Computed values

CoAl₄ [Cmmm, no. 65] / r2SCAN / incompressibility: 119 GPa
Au₄CoSn₂S₇ [C2, no. 5] / MACE-MPA-0 (machine-learned potential) (remark: not the ground state) / incompressibility: 14 GPa
Sc₅MgAl₄ [P4/mmm, no. 123] / r2SCAN / incompressibility: 74 GPa
ordered NbW₀.₂Mo₀.₈ [P4/mmm, no. 123] / r2SCAN / incompressibility: 231 GPa